First-principles data

According to r2SCAN, In2Ca2O5 [Pnma] has an electronic part of the relative permittivity (εel) of 3.90, a lattice contribution to the permittivity ε_latt of 9.08, a refractive index n of 1.97, an optical birefringence of 0.030, a reflectance R (hν < Eg) of 0.107 and an electronic polarizability volume of 15.0 Å³ per formula unit. According to HSE06, Al2BaTe4 [I422] has an electronic part of the relative permittivity (εel) of 6.19, a refractive index n of 2.49, an optical birefringence of 0.239, a reflectance R (hν < Eg) of 0.182 and an electronic polarizability volume of 37.2 Å³ per formula unit. At the r²SCAN+U and HSE06 level, AgCrF5 [C2/m] (remark: has imaginary modes) shows an electronic part of the relative permittivity (εel) of 2.82, a refractive index n of 1.68, an optical birefringence of 0.297, a reflectance R (hν < Eg) of 0.064, an electronic polarizability volume of 8.91 Å³ per formula unit and a max. polar LO freq. of 714 cm-1. According to HSE06, Y2BaSi2O7F2 [P-1] has an electronic part of the relative permittivity (εel) of 2.90, a refractive index n of 1.70, an optical birefringence of 0.025, a reflectance R (hν < Eg) of 0.068 and an electronic polarizability volume of 17.3 Å³ per formula unit. According to HSE06, RbEuO2 [R-3m] has an electronic part of the relative permittivity (εel) of 3.47, a refractive index n of 1.86, an optical birefringence of 0.138, a reflectance R (hν < Eg) of 0.091 and an electronic polarizability volume of 7.76 Å³ per formula unit. At the r²SCAN+U and HSE06 level, Tl2Co(H2P2O7)2·2H2O [P-1] shows an electronic part of the relative permittivity (εel) of 2.59, a lattice contribution to the permittivity ε_latt of 5.29, a refractive index n of 1.61, an optical birefringence of 0.036, a reflectance R (hν < Eg) of 0.054 and an electronic polarizability volume of 30.7 Å³ per formula unit. At the r²SCAN+U and HSE06 level, Ca2V3O8 [C2/m] shows an electronic part of the relative permittivity (εel) of 4.33, a lattice contribution to the permittivity ε_latt of 16.4, a refractive index n of 2.08, an optical birefringence of 0.389, a reflectance R (hν < Eg) of 0.123 and an electronic polarizability volume of 19.7 Å³ per formula unit. At the r2SCAN level, YBi3O6 [R-3] shows an electronic part of the relative permittivity (εel) of 5.10, a lattice contribution to the permittivity ε_latt of 30.7, a refractive index n of 2.26, an optical birefringence of 0.101, a reflectance R (hν < Eg) of 0.149 and an electronic polarizability volume of 23.9 Å³ per formula unit. According to HSE06, Ta2Sr3O8 [C2/c] has an electronic part of the relative permittivity (εel) of 3.35, a refractive index n of 1.83, an optical birefringence of 0.044, a reflectance R (hν < Eg) of 0.086 and an electronic polarizability volume of 20.9 Å³ per formula unit. At the r2SCAN level, MgZnSnF6 [P312] shows an electronic part of the relative permittivity (εel) of 2.66, a lattice contribution to the permittivity ε_latt of 17.8, a refractive index n of 1.63, an optical birefringence of 0.014, a reflectance R (hν < Eg) of 0.058 and an electronic polarizability volume of 10.6 Å³ per formula unit. According to HSE06, Ba5B4TeO14 [P4/mnc] has an electronic part of the relative permittivity (εel) of 3.13, a refractive index n of 1.77, an optical birefringence of 0.037, a reflectance R (hν < Eg) of 0.077 and an electronic polarizability volume of 34.1 Å³ per formula unit. At the HSE06 level, Ag3AsO4 [P-43n] shows an electronic part of the relative permittivity (εel) of 4.02, a refractive index n of 2.01, an optical birefringence of 0.000, a reflectance R (hν < Eg) of 0.112 and an electronic polarizability volume of 13.9 Å³ per formula unit. According to HSE06, V6O5F19 [Cm] has an electronic part of the relative permittivity (εel) of 2.96, a refractive index n of 1.72, an optical birefringence of 0.075, a reflectance R (hν < Eg) of 0.070 and an electronic polarizability volume of 33.6 Å³ per formula unit. According to HSE06, NbSnF7 [P21/m] has an electronic part of the relative permittivity (εel) of 3.00, a refractive index n of 1.73, an optical birefringence of 0.029, a reflectance R (hν < Eg) of 0.072 and an electronic polarizability volume of 11.4 Å³ per formula unit. According to HSE06, Ca7H12Cl2 [P-6] has an electronic part of the relative permittivity (εel) of 3.86, a refractive index n of 1.97, an optical birefringence of 0.022, a reflectance R (hν < Eg) of 0.106 and an electronic polarizability volume of 32.0 Å³ per formula unit. According to r2SCAN, BaRe2O8 [P-3] has an electronic part of the relative permittivity (εel) of 2.55, a frequency of the lowest-lying optic mode at the zone centre of 17 cm-1 and a highest optical phonon frequency for q → 0 including the nonanalytic term of 1017 cm-1.